Simulation summary

single-layer Sb2Te3 on an Al (111) electrode | r2SCAN+rVV10 | work of separation without relaxation: 0.595 J/m^2 | interlayer spacing at the contact: 2.78 angstrom | work function Φ of the contact: 4.07 eV | change in vacuum level upon adsorption of the 2D material: 0.213 eV
tetragonal BiIn2La (No. 123) | r2SCAN+rVV10 | K_0: 55 GPa
TlCrS2 (P21/m) | r2SCAN | energy above hull (E_hull): 8 meV per atom | cohesive energy: 3.71 eV per atom | theoretical density: 6.18 g/cc | energy of formation including the spin-orbit interaction: -0.811 eV per atom
KThP3O10 (P212121) | r2SCAN shifted to the HSE06 gap | static refractive index n(0): 1.62 | electronic dielectric constant: 2.64 | real refractive index (589 nm): 1.64 | long-wavelength birefringence: 0.016 | birefringence Δn at 589 nm: 0.017 | Abbe no.: 72
rhombohedral LaGe2 (No. 166) | r2SCAN | theoretical density: 6.206 g/cc | average distance from each atom to its closest neighbor: 2.763 angstrom | unit-cell edge length a: 3.996 angstrom | average of the 8 shortest interatomic distances from the La site: 3.218 angstrom; vs measured: LaGe2 (α-ThSi2 type, I41/amd): density = 7.059 g/cm³ (pycnometric)
SiC, O migration by the interstitial mechanism, 3C, charge 0 | RPA+ on r2SCAN's orbitals (remark: r2SCAN's barrier changed by +0.33 eV from the smaller supercell to the larger, so it may not be converged in the cell's size; this method missed its lab check) | three-dimensional diffusion barrier: 2.89 eV
Fm-3m TiC(100) on Fm-3m K2SnCl6(100) | r2SCAN+rVV10 (remark: this method failed a lab check: work of separation) | work of separation per unit area: 0.230 J/m^2
triclinic C30H22Fe2N4O4 (No. 2) | r2SCAN+rVV10 | E_f: -0.05 eV per atom
Fm-3m Cu(110) on P42/mnm GeO2(110) | r2SCAN+rVV10 with HSE06 band edges (remark: this method failed a lab check: a barrier's change between two metals on one substrate) | electron Schottky barrier: 0.611 eV | hole Schottky barrier: 3.14 eV
D03 Fe3Ga (Fm-3m) | r2SCAN | pressure dependence ∂ν_i/∂P of the highest-frequency vibration: 3.0 cm-1/GPa | mode Grüneisen parameter γ(ω_max): 1.60 | smallest Gruneisen parameter of phonon modes at 50 cm-1 and above: 1.6 | B: 154 GPa
tetragonal AuMnAsO (No. 129) | r2SCAN (remark: elastically unstable) | theoretical density: 7.65 g/cc
orthorhombic GaZr2Hf4Sb2 (No. 38) | optB86b-vdW | near-Fermi-level density of states (DOS, window half-width ≈ 0.4 eV): 0.419 states/eV per atom